DFT results

With r2SCAN, we obtain for AlBa$_{3}$O$_{4}$F (No. 62) an E_above_hull of 0.0 meV/atom, a cohesive energy (E$_{coh}$) of 5.73 eV per atom and a ρ of 5.62 g cm⁻³.
With r2SCAN, we obtain for V$_{2}$ThHgO$_{8}$ (No. 119) an E_above_hull of 0.0 meV/atom, a cohesive energy (E$_{coh}$) of 5.82 eV per atom, a ρ of 6.44 g cm⁻³ and a formation energy with SOC of -2.607 eV per atom.
With r2SCAN, we obtain for CrAgS$_{2}$ (No. 160) an E_above_hull of 13 meV/atom, a cohesive energy (E$_{coh}$) of 3.80 eV per atom and a ρ of 5.07 g cm⁻³.
Calculations on Ca6P2NBr3 (C2/m) with r²SCAN+rVV10 yield an E_above_hull of 28 meV/atom, a cohesive energy (E$_{coh}$) of 4.21 eV per atom and a ρ of 3.15 g cm⁻³.
With r²SCAN+rVV10, we obtain for C$_{4}$H$_{14}$N$_{2}$O$_{11}$S$_{2}$U (No. 15) an E_above_hull of 96 meV/atom, a cohesive energy (E$_{coh}$) of 4.48 eV per atom, a ρ of 3.02 g cm⁻³ and a formation energy with SOC of -1.055 eV per atom.
With r2SCAN, we obtain for PuYBa$_{2}$O$_{6}$ (No. 12) an E_above_hull of 0.0 meV/atom, a cohesive energy (E$_{coh}$) of 6.22 eV per atom, a ρ of 7.18 g cm⁻³ and a formation energy with SOC of -3.411 eV per atom.
With r²SCAN+rVV10, we obtain for As$_{2}$OS$_{2}$ (No. 1) an E_above_hull of 52 meV/atom, a cohesive energy (E$_{coh}$) of 3.52 eV per atom and a ρ of 3.70 g cm⁻³.
Calculations on CaRaSi (No. 129) with r2SCAN yield an E_above_hull of 0.0 meV/atom, a cohesive energy (E$_{coh}$) of 3.20 eV per atom, a ρ of 4.60 g cm⁻³ and a formation energy with SOC of -0.465 eV per atom.
Calculations on Y$_{13}$Lu$_{3}$O$_{24}$ (No. 1) with r2SCAN yield an E_above_hull of 2 meV/atom, a cohesive energy (E$_{coh}$) of 7.24 eV per atom and a ρ of 5.82 g cm⁻³.
Calculations on ordered CaTe$_{0.8}$Se$_{0.2}$ (No. 71) with r²SCAN+rVV10 yield an E_above_hull of 17 meV/atom, a cohesive energy (E$_{coh}$) of 4.37 eV per atom, a ρ of 4.27 g cm⁻³ and a formation energy with SOC of -1.984 eV per atom.
With r²SCAN+rVV10, we obtain for BiAgRbCs (No. 40) an E_above_hull of 10 meV/atom, a cohesive energy (E$_{coh}$) of 2.23 eV per atom, a ρ of 5.46 g cm⁻³ and a formation energy with SOC of -0.390 eV per atom.
With r²SCAN+rVV10, we obtain for Cs2Sc2ZrTe6 (C2/m) an E_above_hull of 0.0 meV/atom, a cohesive energy (E$_{coh}$) of 4.19 eV per atom, a ρ of 4.89 g cm⁻³ and a formation energy with SOC of -1.370 eV per atom.
Calculations on BaCoBr4 (I41/amd) with r²SCAN+U+rVV10 yield an E_above_hull of 72 meV/atom and a ρ of 3.90 g cm⁻³.
Calculations on Zn$_{7}$CaO$_{8}$ (No. 156) with r2SCAN yield an E_above_hull of 39 meV/atom, a cohesive energy (E$_{coh}$) of 3.99 eV per atom and a ρ of 5.24 g cm⁻³.
Calculations on Rb3NdDy2S6 (C2/m) with r²SCAN+rVV10 (remark: 4f levels left out) yield an E_above_hull of 3 meV/atom and a ρ of 4.61 g cm⁻³.
With r²SCAN+rVV10, we obtain for C$_{16}$H$_{12}$ClFN$_{2}$ (No. 2) an E_above_hull of 269 meV/atom, a cohesive energy (E$_{coh}$) of 5.18 eV per atom and a ρ of 1.48 g cm⁻³.
With r²SCAN+U, we obtain for MoCrSr$_{4}$O$_{8}$ (No. 12) an E_above_hull of 0.0 meV/atom and a ρ of 5.44 g cm⁻³.
Calculations on NpSc$_{2}$YO$_{8}$ (No. 65) with r2SCAN yield an E_above_hull of 88 meV/atom, a cohesive energy (E$_{coh}$) of 6.64 eV per atom, a ρ of 5.65 g cm⁻³ and a formation energy with SOC of -3.403 eV per atom.
Calculations on Cr$_{3}$AlNa$_{4}$O$_{8}$ (No. 166) with r²SCAN+U yield an E_above_hull of 10 meV/atom and a ρ of 4.19 g cm⁻³.
Calculations on Li2Y2PaS6 (C2/m) with r2SCAN yield an E_above_hull of 33 meV/atom, a cohesive energy (E$_{coh}$) of 5.26 eV per atom, a ρ of 4.05 g cm⁻³ and a formation energy with SOC of -2.033 eV per atom.
With r²SCAN+rVV10, we obtain for Sn$_{2}$CaN$_{2}$ (No. 166) an E_above_hull of 98 meV/atom, a cohesive energy (E$_{coh}$) of 4.21 eV per atom, a ρ of 5.56 g cm⁻³ and a formation energy with SOC of -0.454 eV per atom.
Calculations on VPuSr$_{2}$O$_{6}$ (No. 14) with r²SCAN+U yield an E_above_hull of 72 meV/atom and a ρ of 6.91 g cm⁻³.
Calculations on C$_{18}$H$_{17}$NO$_{2}$S (No. 4) with r²SCAN+rVV10 yield an E_above_hull of 186 meV/atom, a cohesive energy (E$_{coh}$) of 5.03 eV per atom and a ρ of 1.42 g cm⁻³.
With r2SCAN, we obtain for Tm$_{3}$PmLi$_{4}$Se$_{8}$ (No. 166) an E_above_hull of 5 meV/atom and a ρ of 5.93 g cm⁻³.
Calculations on Ag$_{3}$FeC$_{6}$N$_{6}$ (No. 162) with r2SCAN yield an E_above_hull of 436 meV/atom, a cohesive energy (E$_{coh}$) of 5.07 eV per atom and a ρ of 3.09 g cm⁻³.
With r²SCAN+U, we obtain for NaZr2TiF11 (C2/m) an E_above_hull of 12 meV/atom and a ρ of 3.46 g cm⁻³.
Calculations on NbTlFr$_{2}$O$_{4}$ (No. 82) with r2SCAN yield an E_above_hull of 46 meV/atom, a ρ of 6.67 g cm⁻³ and a formation energy with SOC of -2.056 eV per atom.
Calculations on UPb$_{2}$K$_{3}$Se$_{6}$ (No. 12) with r²SCAN+rVV10 yield an E_above_hull of 0.0 meV/atom, a cohesive energy (E$_{coh}$) of 3.87 eV per atom, a ρ of 5.66 g cm⁻³ and a formation energy with SOC of -1.236 eV per atom.
Calculations on La$_{3}$NBr$_{6}$ (No. 61) with r²SCAN+rVV10 yield an E_above_hull of 0.0 meV/atom, a cohesive energy (E$_{coh}$) of 4.91 eV per atom and a ρ of 5.32 g cm⁻³.
With r2SCAN, we obtain for ZnSr$_{3}$Ge$_{2}$O$_{8}$ (No. 164) an E_above_hull of 59 meV/atom, a cohesive energy (E$_{coh}$) of 5.12 eV per atom and a ρ of 5.25 g cm⁻³.
Calculations on RbCsGeO$_{2}$S (No. 12) with r2SCAN yield an E_above_hull of 23 meV/atom, a cohesive energy (E$_{coh}$) of 3.97 eV per atom and a ρ of 3.96 g cm⁻³.
With r2SCAN, we obtain for ReAmH$_{9}$ (No. 194) an E_above_hull of 0.0 meV/atom, a cohesive energy (E$_{coh}$) of 3.06 eV per atom, a ρ of 7.73 g cm⁻³ and a formation energy with SOC of -0.226 eV per atom.